Computed values

crystal & symmetry & theory & result \\
\hline
hafnium palladium antimonide Hf₃PdSb₇ & #62 & r2SCAN & volume of the conventional unit cell (44 atoms) 1020 Å³; volume per atom 23.18 Å³ \\
ilmenite-type MgGeO₃ & - & r2SCAN+D3(BJ) & unit-cell volume (hexagonal axes) 287.9 Å³; number of atoms in the cell 30 \\
sodium barium bismuth antimonide Na₂Ba₂BiSb & #115 & HSE06 & cell volume V 506.3 Å³; number of formula units Z 2 \\
TaC & F-43m & LDA & unit cell volume 108.7 Å³; number of formula units Z 4 \\
Ba3SiO & P63/m & HSE06 & cell volume (Z = 2) 309.0 Å³ \\
cobalt silicide Co₇Si & #225 & r2SCAN & cell volume V 346.2 Å³; number of formula units Z 4; volume per atom 10.82 Å³ \\
Ge₂ZrTiO₈ & #21 & PBE & unit cell volume (24 atoms) 293.6 Å³ \\
ε1-Cu₃Ge & #59 & PBE & unit cell volume (8 atoms) 103.1 Å³; volume per atom 12.89 Å³ \\